DFT results

## YbAgMo2O8 (I-4)
r2SCAN results
volume of the conventional unit cell (Z = 2): 301.9 Å³
volume per atom: 12.58 Å³